Simulation summary

KF (100)/cubic C (100) heterojunction, lattice match 3; r²SCAN+rVV10 with HSE06 band edges; valence offset (film less substrate): -1.68 eV; conduction offset (film less substrate): 1.42 eV
α-PbO2-type calcium dichloride; DFT (LDA); calculated band gap: 5.34 eV; vs observed: CaCl2 (Pnnm): band gap = 10.5 eV (single crystal, XPS and quantum yield)
Ag7Al5Ba (space group Imm2); DFT (r2SCAN); field gradient Vzz (Ba): 2.58 ×10²¹ V/m²; field gradient's asymmetry (Ba): 0.43; quadrupole coupling size (Ba): 14.7 MHz; highest NQR line (Ba): 7.60 MHz
La2BeGeO6 (space group C2), temperature: 300; Boltzmann equation in r²SCAN; mean lattice thermal conductivity at 300 K by the Boltzmann equation in r2SCAN: 12.10 W/(m K); lattice thermal conductivity in r2SCAN at 300 K in the worst direction: 4.99 W/(m K); ratio of the lattice thermal conductivity in r2SCAN at 300 K in the best direction to that in the worst: 3.2; mean width of the phonons, as a share of their frequency, in r2SCAN at 300 K: 1.4 %; share of the lattice thermal conductivity that is tunnelling between modes at 300 K by the Boltzmann equation in r2SCAN: 2.54 %
AgBr6U (space group C2); r²SCAN+rVV10 shifted to the HSE06 gap; calculated onset above band gap: 0.02 eV; onset of direct absorption at 10 per μm: 2.38 eV; direct absorption at 589 nm: 0.00 per μm; efficiency of an ideal solar cell 0.5 μm thick by direct absorption: 15.7 %
NbScSn (space group P4/nmm); r²SCAN+rVV10; calculated band gap: 0.00 eV
BiBr2I4Tl3 (space group C2); r²SCAN+rVV10; calculated least direct gap: 2.28 eV; calculated band gap with spin-orbit coupling: 1.45 eV
lutetium hafnate (space group C2/m); MGGAC; hole mass (harmonic mean over directions): 1.797 m_e
Ca5SrTe6 (space group C2/m), at 600 K; r²SCAN+rVV10; lattice thermal conductivity (a): 3.4 W/(m K); lattice thermal conductivity (b): 3.2 W/(m K); lattice thermal conductivity (c): 3.4 W/(m K)
antiferrodistortive strontium titanium trioxide, -0.75% biaxial strain in the (110) plane; DFT-PBEsol; energy relative to the unstrained cell: 1.729 meV/atom; mean in-plane stress, positive in tension: -3.054 GPa
CN2Ti8 (space group C2/m); DFT (r2SCAN); field gradient Vzz (C): 0.55 ×10²¹ V/m²; field gradient's asymmetry (C): 0.40; field gradient Vzz (N): -1.08 ×10²¹ V/m²; field gradient's asymmetry (N): 0.26; quadrupole coupling size (N): 0.532 MHz; highest NQR line (N): 0.434 MHz
BeNa2O4Si (space group P2_1/c), silicon interstitial (Si_i); r²SCAN with HSE06 band edges; transition level above valence band (+2/0): 4.25 eV; transition level below conduction band (+2/0): 2.28 eV; transition level above valence band (0/-1): 5.03 eV; transition level below conduction band (0/-1): 1.49 eV